DFT results

ZrK2Te3 (space group Cmc21, No. 36) by r²SCAN+rVV10 → unit cell volume 939.4 Å³, number of formula units Z 4
TiHfCSb (space group P-6m2, No. 187) by PET-OMat-S (machine-learned potential) → conventional cell volume 130.6 Å³, number of atoms in the cell 8